Calculations on Na3Y3HfSe8 (R-3m) with r2SCAN+rVV10 shifted to the HSE06 gap yield a refractive index at long wavelengths of 2.42, an electronic permittivity of 5.88, a refractive index at 589 nm of 2.63, a birefringence at long wavelengths of 0.185, a birefringence at 589 nm of 0.273 and an onset of direct absorption at 1 per μm of 2.61 eV.

Calculations on rhombohedral K3Au3Bi2 (R-3m) with r2SCAN shifted to the HSE06 gap + SOC yield a refractive index at long wavelengths of 3.61, an electronic permittivity of 13.0, a refractive index at 589 nm of 4.51, a birefringence at long wavelengths of 0.061, a birefringence at 589 nm of 0.037 and an onset of direct absorption at 1 per μm of 0.84 eV.

Calculations on monoclinic C11H10O3N2S (Cm) with r2SCAN+rVV10 shifted to the HSE06 gap yield a refractive index at long wavelengths of 1.73, an electronic permittivity of 2.98, a refractive index at 589 nm of 1.76, a birefringence at long wavelengths of 0.064, a birefringence at 589 nm of 0.072 and a Abbe number of 37.

Calculations on monoclinic CoFe3(PO4)4 (Pm) with r2SCAN+U shifted to the HSE06 gap yield a refractive index at long wavelengths of 1.88, an electronic permittivity of 3.53, a refractive index at 589 nm of 1.96, a birefringence at long wavelengths of 0.136, a birefringence at 589 nm of 0.184 and a Abbe number of 12.

With r2SCAN+rVV10 shifted to the HSE06 gap, we obtain for triclinic C12H12O3 (P-1) a refractive index at long wavelengths of 1.83, an electronic permittivity of 3.36, a refractive index at 589 nm of 1.93, a birefringence at long wavelengths of 0.553, a birefringence at 589 nm of 0.718 and a Abbe number of 9.1.

With r2SCAN+rVV10 shifted to the HSE06 gap, we obtain for LaYIn2Se4 (P2/m) a refractive index at long wavelengths of 2.88, an electronic permittivity of 8.27, a refractive index at 589 nm of 3.31, a birefringence at long wavelengths of 0.134, a birefringence at 589 nm of 0.302 and an onset of direct absorption at 1 per μm of 2.04 eV.

With r2SCAN+rVV10 shifted to the HSE06 gap, we obtain for orthorhombic Cs2MnSiSe4 (Fddd) a refractive index at long wavelengths of 2.06, an electronic permittivity of 4.23, a refractive index at 589 nm of 2.14, a birefringence at long wavelengths of 0.115, a birefringence at 589 nm of 0.134 and a Abbe number of 18.

With r2SCAN+U shifted to the HSE06 gap, we obtain for tetragonal CuMg30MnO32 (P4/mmm) a refractive index at long wavelengths of 1.78, an electronic permittivity of 3.18, a refractive index at 589 nm of 2.08, a birefringence at long wavelengths of 0.251, a birefringence at 589 nm of 0.937 and an onset of direct absorption at 1 per μm of 2.26 eV.

With r2SCAN+U shifted to the HSE06 gap, we obtain for orthorhombic MnSO4 (Pnma) a refractive index at long wavelengths of 1.66, an electronic permittivity of 2.74, a refractive index at 589 nm of 1.67, a birefringence at long wavelengths of 0.017, a birefringence at 589 nm of 0.017 and a Abbe number of 66.

With r2SCAN shifted to the HSE06 gap, we obtain for Ra2InNbO6 (Fm-3m) a refractive index at long wavelengths of 2.09, an electronic permittivity of 4.39, a refractive index at 589 nm of 2.14, a Abbe number of 33, an onset of direct absorption at 1 per μm of 5.21 eV and a calculated onset above band gap of 0.14 eV.

Calculations on monoclinic Zr2CoIrSb2 (Pm) with r2SCAN shifted to the HSE06 gap yield a refractive index at long wavelengths of 3.88, an electronic permittivity of 15.1, a refractive index at 589 nm of 4.84, a birefringence at long wavelengths of 0.015, a birefringence at 589 nm of 0.028 and an onset of direct absorption at 1 per μm of 2.05 eV.

Calculations on monoclinic Li2SnS3 (C2/c) with r2SCAN shifted to the HSE06 gap yield a refractive index at long wavelengths of 2.47, an electronic permittivity of 6.12, a refractive index at 589 nm of 2.64, a birefringence at long wavelengths of 0.054, a birefringence at 589 nm of 0.064 and an onset of direct absorption at 1 per μm of 2.76 eV.

With r2SCAN+U+rVV10 shifted to the HSE06 gap, we obtain for rhombohedral Cs2KMn3Cl9 (R3m) a refractive index at long wavelengths of 1.74, an electronic permittivity of 3.03, a refractive index at 589 nm of 1.77, a birefringence at long wavelengths of 0.014, a birefringence at 589 nm of 0.015 and a Abbe number of 42.

Calculations on orthorhombic SrGd2O4 (Pnma) with r2SCAN shifted to the HSE06 gap yield a refractive index at long wavelengths of 1.97, an electronic permittivity of 3.89, a refractive index at 589 nm of 2.01, a birefringence at long wavelengths of 0.039, a birefringence at 589 nm of 0.042 and a Abbe number of 40.

Calculations on monoclinic Sr2LaPaN4 (P2/m) with r2SCAN shifted to the HSE06 gap yield a refractive index at long wavelengths of 2.55, an electronic permittivity of 6.48, a refractive index at 589 nm of 2.88, a birefringence at long wavelengths of 0.173, a birefringence at 589 nm of 0.234 and an onset of direct absorption at 1 per μm of 2.01 eV.

With r2SCAN+rVV10 shifted to the HSE06 gap, we obtain for monoclinic C4H16B10 (C2/c) a refractive index at long wavelengths of 1.74, an electronic permittivity of 3.03, a refractive index at 589 nm of 1.76, a birefringence at long wavelengths of 0.028, a birefringence at 589 nm of 0.031 and a Abbe number of 48.